Calculated properties

According to hybrid DFT (HSE06), monoclinic ordered Rb0.5Li0.5MgCl3 in C2/c has a theoretical band gap of 6.29 eV.

According to DFT (r2SCAN), NpOsPN in P4/nmm has a mean Bader basin volume (Np) of 17.7 Å³, a mean Bader basin volume (Os) of 17.5 Å³, a mean Bader basin volume (P) of 16.3 Å³ and a mean Bader basin volume (N) of 11.9 Å³.

At the r2SCAN+rVV10 with HSE06 band edges level, a bilayer with GeH on top of antimonene shows an electron barrier from the lower sheet into the upper of 0.240 eV.

According to DFT (r2SCAN), tetragonal Au3SnSb2 in I4/mmm has a states at Fermi level with spin-orbit coupling of 0.35 per eV per atom.

At the DFT (PBEsol) level, Ca2AlAsO6 in Fm-3m shows a shear modulus (Hill average) of 130.0 GPa, a Young's modulus (Hill average) of 316.9 GPa, an elastic constant C11 of 330.7 GPa, an elastic constant C12 of 116.3 GPa and an elastic constant C44 of 147.9 GPa.

According to DFT (r2SCAN), nordenskiöldine (CaSn(BO3)2) has a bulk modulus of 129 GPa.

At the PET-OMAD-S (machine-learned potential) level, Ti5Pt3 in Im-3m (remark: without LO-TO splitting) shows a highest zone-center phonon of 247 cm-1.

According to r2SCAN+U, BaCr4Sb2O12 in I4/m (remark: elastically unstable) has a density of 5.61 g/cm³.

At the DFT (r2SCAN) level, strontium ye'elimite (Sr4Al6O12(SO4)) in I-43m shows an energy above hull of 23 meV/atom, a cohesive energy of 5.96 eV/atom and a density of 3.27 g/cm³.

According to DFT (r2SCAN), trigonal TiV3Si2C6 in P3m1 (remark: doubtful: the average over energy may be far from the value at the Fermi level itself, and can even change the other way) has a density of states within about 0.4 eV of the Fermi level of 0.367 states/eV per atom.

At the hybrid DFT (HSE06) level, HfVZn in P4/nmm shows a density of states within about 0.2 eV of the Fermi level of 0.739 states/eV per atom.

According to r2SCAN+rVV10, orthorhombic SrSnOTe in Pbcm has a field gradient Vzz (O) of 6.66 ×10²¹ V/m², a field gradient's asymmetry (O) of 0.32, a quadrupole coupling size (O) of 4.12 MHz, a highest NQR line (O) of 1.21 MHz, a field gradient Vzz (Te) of 25.9 ×10²¹ V/m² and a field gradient's asymmetry (Te) of 0.35.

According to DFT (r2SCAN), orthorhombic Ba2Ag5Ga4 in Fmmm has a field gradient Vzz (Ba) of 5.51 ×10²¹ V/m², a field gradient's asymmetry (Ba) of 0.54, a quadrupole coupling size (Ba) of 31.4 MHz, a highest NQR line (Ba) of 16.5 MHz, a field gradient Vzz (Ga) of -6.61 ×10²¹ V/m² and a field gradient's asymmetry (Ga) of 0.36.

At the DFT (r2SCAN) level, tetragonal Pt4Cu3Ga in I4/mmm (remark: metallic, and in good metals electrons carry most of the heat) shows a bulk over shear modulus of 3.29, a longitudinal sound speed of 4.36 km/s, a transverse sound speed of 2.03 km/s, a mean sound speed of 2.28 km/s, a Debye temperature of 284 K and a minimum lattice thermal conductivity of 0.82 W/(m K).

At the r2SCAN+rVV10 level, Cu(001)/Sn-terminated CaSnO3(010) (remark: this method failed a lab check: a work of adhesion's change between two substrates) shows a work of separation of 1.71 J/m², a work of adhesion (at most twice the metal's surface energy) of 1.71 J/m² and a contact angle of 99 degrees.

According to DFT (r2SCAN), Ag at infinite dilution in B2 FeCo in Pm-3m (remark: it replaces Fe) has a heat of solution at saturation of 1.46 eV and a change of volume of 4.5 Å³ per solute atom.

According to DFT (r2SCAN), orthorhombic TaCoGe in Pnma has a shear modulus of 116 GPa, a Young's modulus of 299 GPa, a Poisson ratio of 0.29, a density of 12.6 g/cm³, a hydrostatic bulk modulus of 233 GPa and a universal anisotropy index of 0.24.

According to DFT (r2SCAN), monoclinic Li2Pt3S4 in P2_1/c has a formation energy of -0.83 eV/atom.

At the PET-OMat-S (machine-learned potential) level, WNi3AlGa in P4mm shows a formation energy of -0.31 eV/atom.

According to r2SCANh, monoclinic CsHf6O2(CN2)3F15 in Cm has a magnetic moment of 0.00 μB/atom.

At the DFT (r2SCAN) level, tetragonal LaPt3B in P4mm shows a mean Bader basin volume (La) of 18.1 Å³, a mean Bader basin volume (Pt) of 19.6 Å³ and a mean Bader basin volume (B) of 7.1 Å³.

At the r2SCANh level, tetragonal Cu2MgSnTe4 in I-42m shows a theoretical least direct gap of 0.95 eV, a density of 5.42 g/cm³ and an energy above competing phases of 9 meV/atom.

At the r2SCAN+rVV10 level, tetragonal LiPrTe in I4/mmm shows a density of 5.91 g/cm³, an energy above competing phases of -31 meV/atom and a states at Fermi level of 0.39 per eV per atom.

According to DFT (r2SCAN), tetragonal CaMnIrGe2(100) surface in I-4m2 (8.0 Å thick film) has a work function of 3.74 eV.